[r2SCAN+rVV10] C₁₄H₁₈Cl₂N₂ (space group C2): mean electron mass = 3.20 electron masses
[r²SCAN] cubic indium oxide, V_O-Zr_In complex: transition level above valence band (+3/+2) = 1.47 eV, transition level above valence band (+2/+1) = 1.59 eV
[r2SCAN + spin-orbit coupling] ordered Sc₀.₅Al₀.₅N (space group Pmc2₁), mobile electrons: Seebeck coefficient at 600 K (doping 1e+18 per cm³) = -733 μV/K, Seebeck coefficient at 600 K (doping 1e+19 per cm³) = -535 μV/K, Seebeck coefficient at 600 K (doping 1e+20 per cm³) = -339 μV/K, Seebeck coefficient at 600 K (doping 1e+21 per cm³) = -158 μV/K
[r²SCAN] Ti₅Al₂CN₂ (space group R3̄m): energy of formation = -1.22 eV per atom
[r²SCAN] Ba3TeO6 (space group R-3): mean electron mass = 0.55 electron masses
[r²SCAN] ordered LaCu₂Sn₁.₅Ge₀.₅ (space group P4̄m2): width of hyperbolic range = 0.00 eV, mean interband ε2 from 800 to 2500 nm = 29
[r2SCAN shifted to the HSE06 gap + spin-orbit coupling] LiPaPN (space group P4/nmm): theoretical onset above band gap = 0.23 eV, onset of direct absorption at 10 per μm = 1.62 eV, direct absorption at 589 nm = 34 per μm, efficiency of an ideal solar cell 0.5 μm thick by direct absorption = 10.8 %
[r²SCAN] BaY2Si6 (space group P6/mmm): field gradient Vzz (Ba) = 6.15 ×10²¹ V/m², field gradient's asymmetry (Ba) = 0.00, quadrupole coupling size (Ba) = 35.1 MHz, highest NQR line (Ba) = 17.5 MHz, field gradient Vzz (Y) = -1.65 ×10²¹ V/m², field gradient's asymmetry (Y) = 0.00
[r²SCAN] Ba₂PtInO₆ (space group R3̄m): nearest neighbours (Pt–O) = 1.96 Å, nearest neighbours (In–O) = 2.08 Å, nearest neighbours (Ba–O) = 2.90 Å
[r2SCAN+U] La₄FeGa₃O₁₂ (space group P1̄): electron density of states mass = 10 m_e, effective density of conduction states at 300 K = 8.3e+20 per cm³, distance to the next conduction band of its spin = 0.04 eV, hole mass = 2.1 m_e, hole density of states mass = 4.2 m_e, effective density of valence states at 300 K = 2.2e+20 per cm³
[PET-OMat-S (machine-learned potential)] Y₂PdAg (space group P4/mmm), -2% biaxial strain in the (110) plane: energy relative to the unstrained cell = 6.955 meV/atom, mean in-plane stress, positive in tension = -2.481 GPa
[r²SCAN] titanium aluminide (space group Pnma): mean Bader charge (Ti) = 0.82 e, mean Bader charge (Al) = -0.82 e
[r²SCAN] V6CoIr (space group Pm-3): states at Fermi level with spin-orbit coupling = 0.57 per eV per atom, cohesive energy with spin-orbit coupling = 5.20 eV/atom
[r2SCAN+U+rVV10] iron(II) nitrate (110) (space group C2/c): surface energy = 0.27 J/m²
[r2SCAN with HSE06 band edges] ZrO2 (space group Pca21), S on O's site, site 4a at 0.13 0.43 0.36, in the growth that favours it most: formation energy with Fermi level at valence band top (charge +4) = -4.38 eV, formation energy with Fermi level at valence band top (charge +3) = -2.15 eV, formation energy with Fermi level at valence band top (charge +2) = -1.53 eV, formation energy with Fermi level at valence band top (charge +1) = 0.66 eV, formation energy with Fermi level at valence band top (charge -1) = 7.64 eV
[r2SCAN+rVV10] Tl2UPu2S6 (space group C2/m): electrons per atom (filled shells, Tl 6s) = 1.9, band centre from the valence band top (filled shells, Tl 6s) = -5.12 eV, electrons per atom (filled shells, Tl 6p) = 0.8, electrons per atom (filled shells, U 6d) = 2.3, electrons per atom (filled shells, U 5f) = 2.8, band centre from the valence band top (filled shells, U 5f) = -1.25 eV
[r2SCAN+U and HSE06] InCrSbO₆ (space group P4₂nm): strongest infrared line = 430 cm-1, strongest infrared line's intensity = 3189 km/mol, total infrared intensity = 11271 km/mol, highest polar longitudinal frequency = 785 cm-1
[LDA+SOC] CdI2-type hafnium diselenide, at 3 GPa: volume = 21.7 Å³ per atom
[HSE06] beta-silicon nitride, O_N-Ge_Si complex (remark: shallow levels aren't counted): highest stable charge = 1 e
[r²SCAN] BaMgPtZn₂ (space group Imm2): field gradient Vzz (Ba) = 5.26 ×10²¹ V/m², field gradient's asymmetry (Ba) = 0.57, quadrupole coupling size (Ba) = 30.0 MHz, highest NQR line (Ba) = 15.8 MHz, field gradient Vzz (Mg) = 0.93 ×10²¹ V/m², field gradient's asymmetry (Mg) = 0.96
[r2SCAN+rVV10] Pnma YScO3(110) on P63mc MoN(11-20) (remark: this method missed its lab check): static permittivity of the film along the normal = 24.1
[r²SCAN] Zr₂V₃Ni (space group R3̄m) (remark: metallic, and in good metals electrons carry most of the heat): bulk over shear modulus = 2.77, longitudinal sound speed = 5.38 km/s, transverse sound speed = 2.66 km/s, mean sound speed = 2.98 km/s, Debye temperature = 353 K, minimum lattice thermal conductivity = 0.94 W/(m K)
[HSE06] ordered K₀.₅Na₁.₅PaS₃ (space group C2/m): theoretical least direct gap = 2.06 eV
[r2SCAN+U] SrMn₄F₁₂ (space group Im3̄m): field gradient's asymmetry (F) = 0.27
[MS-B86bl] VNbCSn (space group P-6m2): energy of formation = -0.44 eV per atom
[r2SCAN+rVV10] Ba₃InS₄Cl (space group I4/mcm): field gradient Vzz (In) = -4.53 ×10²¹ V/m², field gradient's asymmetry (In) = 0.00, quadrupole coupling size (In) = 84.6 MHz, highest NQR line (In) = 14.1 MHz, field gradient Vzz (S) = 7.37 ×10²¹ V/m², field gradient's asymmetry (S) = 0.14
[r2SCAN+rVV10] CsCdScSe₃ (space group P2₁/m): electron density of states mass = 2.2 m_e, effective density of conduction states at 300 K = 8.5e+19 per cm³, distance to the next conduction band = 0.17 eV, hole mass = 1.0 m_e, hole density of states mass = 1.5 m_e, effective density of valence states at 300 K = 4.7e+19 per cm³
[r²SCAN] Sr3Ru2O7 (space group Ccce), at 300 K: median free path (heat carriers) = 1.7 nm, median speed (heat carriers) = 2.2 km/s, median lifetime (heat carriers) = 0.85 ps
[r2SCAN+rVV10] ordered CsNa₀.₅Li₀.₅Te (space group P4̄m2): volume = 37.3 Å³ per atom
[r2SCAN+rVV10] Tl₄SnS₄ (001) (space group P2/m): surface ionization energy = 5.07 eV
[r2SCAN+rVV10] C₇H₄OCl₂ (space group P2₁): bulk modulus = 13 GPa
[r²SCAN] Cs₂TlF₆ (space group Fm3̄m): field gradient Vzz (Cs) = 0.00 ×10²¹ V/m², field gradient Vzz (Tl) = 0.00 ×10²¹ V/m², field gradient Vzz (F) = 17.5 ×10²¹ V/m², field gradient's asymmetry (F) = 0.00